[DFT (PBEsol)] SrMg₂P₂ (P3̄m1, no. 164): unit cell volume (Z = 1) = 113.8 Å³, volume per atom = 22.76 Å³